Computed values

| Compound | Space group | Method | Result |
|---|---|---|---|
| SrCaB4C4 | P4/nbm | PBEsol | unit cell volume 219.5 Å³; number of formula units Z 2; volume per atom 10.98 Å³ |
| MoPb2 | P6222, #180 | LDA | unit cell volume 185.1 Å³; number of atoms in the cell 9 |
| Ca3MgF8 | Immm, #71 | HSE06 | unit cell volume 352.7 Å³; number of formula units Z 2; volume per atom 14.69 Å³ |
| CaReH8 | Imm2, #44 | r2SCAN | unit cell volume 164.4 Å³; number of formula units Z 2 |
| CsRbS | F-43m, #216 | PBE | unit cell volume (Z = 4) 520.0 Å³ |
| phosphorus trifluoride | Cm, #8 | r²SCAN+rVV10 | unit cell volume (Z = 2) 126.6 Å³ |
| Bi2ScGaO6 | R3 | r²SCAN+rVV10 | unit cell volume (hexagonal axes, Z = 3) 382.2 Å³ |
| ordered Sc0.5Ga0.25Al0.25N | I-4, #82 | MACE-MPA-0 (machine-learned potential) | unit cell volume (16 atoms) 205.1 Å³ |
| BiAsO4 | I41/a | r²SCAN+rVV10 | unit cell volume 300.7 Å³; number of formula units Z 4 |
| SmTiGe | I4/mmm | r2SCAN | unit cell volume (12 atoms) 264.7 Å³ |
| PdPtIn2 | P4/mmm, #123 | rVV10 | unit cell volume (4 atoms) 74.87 Å³ |
| Ta3Cu | Pm-3n | PET-OMAD-S (machine-learned potential) | unit cell volume 130.4 Å³; number of formula units Z 2 |
| ordered Ba0.5Sr0.5NbO3 | Fm-3m, #225 | r2SCAN | unit cell volume 539.2 Å³; number of atoms in the cell 40; volume per atom 13.48 Å³ |
| SnOF2 | Imma, #74 | rev-vdW-DF2 | unit cell volume (16 atoms) 238.9 Å³; volume per atom 14.93 Å³ |
| GaAlP2 | P3m1, #156 | r2SCAN | unit cell volume 81.56 Å³; number of formula units Z 1 |
| α-silicon nitride | - | r²SCAN+D3(BJ)-ATM | unit cell volume (Z = 4) 290.8 Å³ |